crystal  space group  functional  calculated band gap [eV]
tetragonal Ti2Sr2SbAsOF2  I4mm  DFT-HSE06  0.33
orthorhombic ZnCuRbF6  Imma  DFT-HSE06  2.63